First-principles data

| Crystal | Space group | Theory | Average volume per atom [A^3/atom] |
|---|---|---|---|
| yttrium nickel silicide YNiSi2 | Cmcm | GGA-PBEsol | 16.0 |